According to r2SCAN+D3, amorphous Se59.9Si16S14.1Ga10 (remark: a learned potential made the glass) has a form. energy of -0.339 eV per atom.